r2SCAN gives WAs$_{2}$ (P6$_{4}$22) a lowest q = 0 optical phonon frequency ν$_{opt}$ (minus sign if imaginary) of -106.6 1/cm.

PBEsol predicts that TaRuAgNi (Pmmm) has a lowest q = 0 optical phonon frequency ν$_{opt}$ (minus sign if imaginary) of 102.2 1/cm, an e-ph coupling constant of 0.091 and a conduction-electron mean free path at room temperature of 32.32 nm.

HSE06 predicts that ordered CdSiP$_{0.5}$Sb$_{0.5}$As (C2) (+2% uniaxial strain along [010], other dimensions held) has a lowest q = 0 optical phonon frequency ν$_{opt}$ (minus sign if imaginary) of 52.75 1/cm.

PBEsol gives ordered Sn$_{0.5}$Si$_{0.5}$O$_{2}$ (Cmmm) (+1.5% shear strain between [001] and [010]) a lowest q = 0 optical phonon frequency ν$_{opt}$ (minus sign if imaginary) of 135.3 1/cm, an orientation-averaged phonon thermal conductivity at room temperature of 29.07 W m-1 K-1 and an average κ$_{L}$ at room temperature (isotopically pure) of 30.26 W m-1 K-1.